First-principles data

Zn2Ge2As3P [C2] | DFT-r2SCAN | elastic stiffness constant C44: 59.1 GPa | elastic stiffness constant C55: 41.7 GPa | elastic stiffness constant C66: 60.6 GPa | elastic stiffness constant C15: -13.7 GPa | elastic stiffness constant C25: 0.8 GPa | elastic stiffness constant C35: 13.4 GPa
potassium cadmium protactinium chloride KCdPaCl6 [P-31c, trigonal] | r2SCAN+rVV10 | E_hull: 157 meV atom⁻¹ | E_coh: 3.78 eV atom⁻¹ | density: 3.56 g/cm3 | formation enthalpy with spin-orbit coupling: -1.886 eV atom⁻¹
LaPtCuSn2 [P21/m] | DFT-r2SCAN | mean atoms-in-molecules (AIM) charge on La: 1.60 e | mean atoms-in-molecules (AIM) charge on Pt: -1.52 e | mean atoms-in-molecules (AIM) charge on Cu: -0.39 e | mean atoms-in-molecules (AIM) charge on Sn: 0.15 e
MgCd3SeTe3 [P3m1, trigonal] | DFT (LDA) | harmonic mean of the directional hole effective masses: 0.227 m_e
intermetallic Ni2CuZn3 [P4/mmm, tetragonal] | DFT-r2SCAN | volume-normalised absorption cross-section of a small spherical particle in water over 400–700 nm: 25 μm²/μm³ | volume-normalised absorption cross-section of a small spherical particle in water over 700–1350 nm: 4.1 μm²/μm³
C14H22N2NiO4S4 [P-1, triclinic] | DFT-HSE06 | computed Eg^dir: 2.72 eV | computed band gap including spin-orbit coupling: 2.66 eV
orthorhombic YCrO3(001)/trigonal Si3N4(10-10) heterojunction | r2SCAN+rVV10 with HSE06 band edges | valence band lineup (YCrO3 measured from Si3N4): -1.06 eV | conduction band lineup (YCrO3 measured from Si3N4): -2.77 eV
marokite (CaMn2O4) | DFT (LDA) | E_f: -2.31 eV atom⁻¹
intermetallic Pd2Pt4Au [C2/m, monoclinic] | DFT-r2SCAN | worst-axis resistivity scaling figure of merit ρ0 × λ: 10.4 ×10⁻¹⁶ Ω m²
scandium chromium iridium oxide Sc2CrIrO8 [Cmmm, orthorhombic] | DFT-r2SCAN | relative change in magnetic moment per unit volumetric strain, (dM/M)/(dV/V): 0.52 | bulk modulus: 201 GPa
intermetallic CaCu4In [F-43m, cubic], uniaxial strain ∥ [001]: +1.5% | HSE03 | lowest Γ-point phonon frequency excluding acoustic modes (imaginary reported as negative): 95.32 cm-1
intermetallic Sr2Ir4GaSn3 [P-4m2, tetragonal] | DFT-r2SCAN | mean atoms-in-molecules (AIM) charge on Sr: 1.43 e | mean atoms-in-molecules (AIM) charge on Ir: -1.23 e | mean atoms-in-molecules (AIM) charge on Ga: 0.47 e | mean atoms-in-molecules (AIM) charge on Sn: 0.53 e
intermetallic LiAgCu [Imm2, orthorhombic] | SevenNet-l3i5 (machine-learned potential) | lowest Γ-point phonon frequency excluding acoustic modes (imaginary reported as negative): 101.1 cm-1
YPd3Se4 [Pm-3n] | DFT-r2SCAN | average volume per atom: 21.4 Å^3/atom
Ba2CaB2S6 [C2/m], at 300 K | DFT-r2SCAN | lattice heat conductivity: 1.3 W/(m K) | isotopically pure lattice thermal conductivity: 1.3 W/(m K) | phonon thermal conductivity for a grain size of 100 nm: 0.99 W/(m K) | lattice thermal diffusivity: 0.91 mm²/s | CV/V: 1.44 MJ/(m³ K) | anharmonic phonon linewidth as a percentage of phonon frequency (weighted by heat capacity): 3.6
Zn3Te2Se [Cc, monoclinic] | derived from AMSET without the carriers' screening of phonons (r2SCAN's bands fitted to HSE06's, with spin-orbit coupling), and from the phonons' Boltzmann equation (r2SCAN+rVV10) | peak p-type ZT at 600 K with the lattice thermal conductivity scaled from 300 K: 0.144